Simulation summary

| Crystal | Space group | Functional | Result |
|---|---|---|---|
| Sc2Ni3Si | R-3m | r²SCAN | spin polarisation of the current, negative for the minority spin 0.00 %; lowest plasma frequency of any direction 3.67 eV; highest plasma frequency of any direction 5.82 eV; resistivity times mean free path 11.9 10⁻¹⁶ Ω m²; resistivity times mean free path, along the best axis 7.8 10⁻¹⁶ Ω m²; resistivity times mean free path, along the worst axis 16.2 10⁻¹⁶ Ω m² |
| Ba2CaBiO6 | R-3 | r²SCAN | field gradient Vzz (O) 6.14 ×10²¹ V/m²; field gradient's asymmetry (O) 0.05; quadrupole coupling size (O) 3.80 MHz; highest NQR line (O) 1.14 MHz |
| LiThNSe | R-3m | PBEsol | elastic constant C13 44.98 GPa; elastic constant C33 124.1 GPa; elastic constant C44 48.12 GPa; Poisson's ratio (Hill average) 0.267; longitudinal speed of sound in a polycrystal 4.416 km/s; transverse speed of sound in a polycrystal 2.491 km/s |
| C14H4Se12 | P-1 | HSEsol+SOC | calculated smallest direct gap 1.742 eV; hole mass (harmonic mean over directions) 1.243 m_e |